Calculated properties

Crystal  Functional  Result
defect chalcopyrite zinc indium telluride  HSE06+D3  cell volume V (14 atoms) 446.5 Å³; volume per atom 31.89 Å³
Suzuki phase Li₆MgF₈  PET-MAD-S 1.6 (machine-learned potential)  cell volume V (Z = 4) 537.5 Å³; volume per atom 8.959 Å³